Simulation summary

Cu1 P1 S4 Sr1 [I-4, #82] by r2SCAN+rVV10 => first-neighbor distance r(P–S) 2.07 angstrom, first-neighbor distance r(Cu–S) 2.26 angstrom, first-neighbor distance r(Sr–S) 2.94 angstrom
Ge1 Se3 V1 [P2_1/m, #11] by r2SCAN+rVV10 => first-neighbor distance r(Ge–Se) 2.46 angstrom, first-neighbor distance r(V–Se) 2.52 angstrom
Ag2 Hg1 S2 Se2 Si1 [Fmm2, #42] by r2SCAN meta-GGA => first-neighbor distance r(Si–S) 2.13 angstrom, first-neighbor distance r(Si–Se) 2.30 angstrom, first-neighbor distance r(Ag–S) 2.52 angstrom, first-neighbor distance r(Hg–Se) 2.64 angstrom
Zr2TeSe3 [Cc] by r2SCAN+rVV10 => first-neighbor distance r(Zr–Se) 2.67 angstrom, first-neighbor distance r(Zr–Te) 2.89 angstrom
Br7 Rb3 Th1 [Cm, #8] by r2SCAN+rVV10 => first-neighbor distance r(Th–Br) 2.87 angstrom, first-neighbor distance r(Rb–Br) 3.29 angstrom
Cu1 P2 S6 V1 [P1, #1] by r2SCAN+rVV10 => first-neighbor distance r(P–S) 2.01 angstrom, first-neighbor distance r(Cu–S) 2.20 angstrom, first-neighbor distance r(V–S) 2.34 angstrom
C10H8AgCuN5O8 [P-1, #2] by r2SCAN+rVV10 => first-neighbor distance r(Cu–N) 1.95 angstrom, first-neighbor distance r(Ag–N) 2.21 angstrom
CsCoHP3O10 [C2] by r2SCAN+U => first-neighbor distance r(H–O) 1.20 angstrom, first-neighbor distance r(P–O) 1.50 angstrom, first-neighbor distance r(Co–O) 1.96 angstrom, first-neighbor distance r(Cs–O) 3.11 angstrom
Pd2 Pt3 V1 [P2_1/m, #11] by r2SCAN meta-GGA => first-neighbor distance r(Pd–Pt) 2.66 angstrom, first-neighbor distance r(V–Pd) 2.70 angstrom, first-neighbor distance r(V–Pt) 2.72 angstrom
In2 Li1 Pa1 Se4 [P2/m, #10] by r2SCAN+rVV10 => first-neighbor distance r(Pa–Se) 2.69 angstrom, first-neighbor distance r(Li–Se) 2.75 angstrom, first-neighbor distance r(In–Se) 3.18 angstrom
Cr1 Ho1 O4 [I4_122, #98] by r2SCAN+U => first-neighbor distance r(Cr–O) 1.69 angstrom, first-neighbor distance r(Ho–O) 2.29 angstrom
Ir2 Mg1 Sc4 Zn1 [R-3m, #166] by r2SCAN meta-GGA => first-neighbor distance r(Sc–Zn) 2.80 angstrom, first-neighbor distance r(Sc–Ir) 2.82 angstrom, first-neighbor distance r(Sc–Mg) 2.88 angstrom
As2 Ni2 Pa1 Th1 [P-3m1, #164] by r2SCAN meta-GGA => first-neighbor distance r(Ni–As) 2.34 angstrom, first-neighbor distance r(Pa–Ni) 2.89 angstrom, first-neighbor distance r(Th–As) 3.07 angstrom
CaEuU2O8 [R-3m] by r2SCAN meta-GGA => first-neighbor distance r(U–O) 1.97 angstrom, first-neighbor distance r(Ca–O) 2.43 angstrom, first-neighbor distance r(Eu–O) 2.44 angstrom
Cu1 Pt1 Ru1 Ti1 [Pmmm, #47] by r2SCAN meta-GGA => first-neighbor distance r(Pt–Cu) 2.61 angstrom, first-neighbor distance r(Ti–Ru) 2.61 angstrom
Au2 Bi1 Sr2 [Cmmm, #65] by r2SCAN+rVV10 => minimum Au–Au interatomic distance 2.78 angstrom, first-neighbor distance r(Au–Bi) 3.09 angstrom, first-neighbor distance r(Sr–Au) 3.25 angstrom
YCu2Ga2 [P4/nmm] by r2SCAN meta-GGA => first-neighbor distance r(Cu–Ga) 2.37 angstrom, first-neighbor distance r(Y–Ga) 3.12 angstrom
Cl7 Cs1 Sn2 Tl2 [Imm2, #44] by r2SCAN+rVV10 => first-neighbor distance r(Sn–Cl) 2.51 angstrom, first-neighbor distance r(Tl–Cl) 2.98 angstrom, first-neighbor distance r(Cs–Cl) 3.55 angstrom
Co1 La6 Pt1 Rh2 [R3, #146] by r2SCAN meta-GGA => first-neighbor distance r(La–Co) 2.78 angstrom, first-neighbor distance r(La–Rh) 2.86 angstrom, first-neighbor distance r(La–Pt) 2.96 angstrom
Ag2 F8 Pb1 Ti1 [P2/m, #10] by r2SCAN meta-GGA => first-neighbor distance r(Ti–F) 1.86 angstrom, first-neighbor distance r(Ag–F) 2.36 angstrom, first-neighbor distance r(Pb–F) 2.45 angstrom
Cr1 Ir6 Ni5 [C2/m, #12] by r2SCAN meta-GGA => first-neighbor distance r(Ni–Ir) 2.56 angstrom, first-neighbor distance r(Cr–Ir) 2.59 angstrom
Co1 Mg14 O16 V1 [Pmmm, #47] by r2SCAN+U => first-neighbor distance r(Mg–O) 2.07 angstrom, first-neighbor distance r(Co–O) 2.09 angstrom, first-neighbor distance r(V–O) 2.11 angstrom
LiBaF3 [Pm-3m] by r2SCAN meta-GGA => first-neighbor distance r(Li–F) 1.99 angstrom, first-neighbor distance r(Ba–F) 2.82 angstrom
Ag3 Ba2 In2 [Cmcm, #63] by r2SCAN meta-GGA => minimum Ag–Ag interatomic distance 2.74 angstrom, first-neighbor distance r(Ag–In) 2.92 angstrom, first-neighbor distance r(Ba–Ag) 3.37 angstrom
K3 Na2 O6 Os1 [C2/m, #12] by r2SCAN meta-GGA => first-neighbor distance r(Os–O) 1.87 angstrom, first-neighbor distance r(Na–O) 2.39 angstrom, first-neighbor distance r(K–O) 2.57 angstrom
SrGe(PO4)2 [C2/c] by r2SCAN meta-GGA => first-neighbor distance r(P–O) 1.51 angstrom, first-neighbor distance r(Ge–O) 1.82 angstrom, first-neighbor distance r(Sr–O) 2.60 angstrom
Al2 Ba3 Si4 [C2/m, #12] by r2SCAN meta-GGA => minimum Si–Si interatomic distance 2.39 angstrom, first-neighbor distance r(Al–Si) 2.46 angstrom, first-neighbor distance r(Ba–Si) 3.44 angstrom
Cu1 Ga1 Ir1 Pd1 [F-43m, #216] by r2SCAN meta-GGA => first-neighbor distance r(Ir–Cu) 2.60 angstrom, first-neighbor distance r(Ir–Ga) 2.60 angstrom, first-neighbor distance r(Pd–Cu) 2.60 angstrom
F6 Ge1 Li1 Tl1 [P312, #149] by r2SCAN meta-GGA => first-neighbor distance r(Ge–F) 1.81 angstrom, first-neighbor distance r(Li–F) 2.03 angstrom, first-neighbor distance r(Tl–F) 2.78 angstrom
Cu1 Ni3 Pd2 Te8 [R3m, #160] by r2SCAN meta-GGA => first-neighbor distance r(Cu–Te) 2.56 angstrom, first-neighbor distance r(Ni–Te) 2.58 angstrom, first-neighbor distance r(Pd–Te) 2.61 angstrom
CrSnSe3 [P21/m] by r2SCAN+rVV10 => first-neighbor distance r(Cr–Se) 2.54 angstrom, first-neighbor distance r(Sn–Se) 2.64 angstrom
Fr1 K1 N4 [I4_1/amd, #141] by r2SCAN meta-GGA => minimum N–N interatomic distance 1.16 angstrom, first-neighbor distance r(K–N) 2.76 angstrom, first-neighbor distance r(Fr–N) 3.37 angstrom